Calculated properties

compound  symmetry  functional  result
Br3Fe2I  P1  PBE+U  volume of the unit cell 197.3 Å³; number of formula units Z 1
Ga2O4SeTi  P1  r2SCAN+U+rVV10  unit cell volume (64 atoms) 873.6 Å³; volume per atom 13.65 Å³
RbAgHgTe2  I-4m2  HSE06  cell volume 331.7 Å³; number of atoms in the cell 10; volume per atom 33.17 Å³
Pd2Au2Ag3  C2/m  r2SCAN  cell volume 232.1 Å³; number of atoms in the cell 14
AlBa12Ho7O24  P2  HSE06  unit-cell volume 778.8 Å³; number of atoms in the cell 44
AsS2  P-3m1  HSE06+D3(BJ)  cell volume V 56.31 Å³; number of atoms in the cell 3
Li5Mn6N6  C2/m  r2SCAN  cell volume (34 atoms) 378.1 Å³
HfN5Sc4  R-3m  r2SCAN  volume of the conventional unit cell (hexagonal axes) 342.3 Å³; number of atoms in the cell 30; volume per atom 11.41 Å³
ordered CdTe0.25Se0.75  P-43m  OFR2  unit cell volume (8 atoms) 237.1 Å³
CdZn4S5  Imm2  Stillinger-Weber (force field)  volume of the conventional unit cell (20 atoms) 414.8 Å³; volume per atom 20.74 Å³
AuClCs2  R-3m  HSE06  cell volume (hexagonal axes, Z = 3) 569.2 Å³; volume per atom 47.43 Å³
CNbV  P3m1  r2SCAN  volume of the conventional unit cell 37.49 Å³; number of formula units Z 1; volume per atom 12.50 Å³
Ti2GeWN6  R-3m  r2SCAN  unit cell volume (hexagonal axes) 344.1 Å³; number of atoms in the cell 30
PtRu  P-6m2  OFR2  conventional cell volume 28.58 Å³; number of formula units Z 1
C2Cs2Pt  P-3m1  AM05  unit cell volume 145.3 Å³; number of atoms in the cell 5; volume per atom 29.07 Å³
IrLa2  R-3m  r2SCAN  volume of the unit cell (hexagonal axes) 296.8 Å³; number of atoms in the cell 9
MgN2Ta  P4/mmm  PET-OMAD-S (machine-learned potential)  cell volume (Z = 1) 40.38 Å³; volume per atom 10.10 Å³
Li2S4SnSr  I-42m  r2SCAN  unit cell volume (16 atoms) 358.6 Å³
Ge4HfO16Si2Sn  Cm  PBEsol  unit cell volume 466.3 Å³; number of atoms in the cell 48
BiSeCl  P63mc  PET-MAD-S 1.6+D3(BJ) (machine-learned potential)  cell volume V 177.1 Å³; number of formula units Z 2
Ba2Ni2Pt  P-3m1  r2SCAN  unit cell volume (5 atoms) 150.1 Å³
BaO9Sr2Ta3  P4/mmm  MACE-MPA-0 (machine-learned potential)  unit cell volume (Z = 1) 204.4 Å³
CsCN (cesium cyanide)  Pmmn  HSE06  conventional cell volume (6 atoms) 191.6 Å³
AsCNbTi  P-6m2  PET-MAD-S 1.6 (machine-learned potential)  unit cell volume (Z = 2) 110.2 Å³; volume per atom 13.78 Å³
GaMg2MnN4  Pmn2_1  PBEsol  unit cell volume (Z = 2) 186.5 Å³
Sr3Ni2MoO9  P63/mmc  PBE+U  volume of the unit cell (Z = 2) 372.9 Å³; volume per atom 12.43 Å³
SiBr4  I-42m  vdW-DF2  volume of the unit cell (Z = 2) 355.7 Å³
Al3Fe2Ga3  P2/m  PBE  unit cell volume 255.7 Å³; number of formula units Z 2
Br4Na2Pb  Cmmm  rev-vdW-DF2  unit cell volume 444.5 Å³; number of formula units Z 2; volume per atom 31.75 Å³
Al4CoRh2  P4/mmm  r2SCAN  unit cell volume (Z = 1) 98.45 Å³
CHN5O3  Cc  rVV10  unit cell volume (40 atoms) 437.3 Å³
HfSeTe3  Ama2  r2SCAN+SOC  unit-cell volume (20 atoms) 610.2 Å³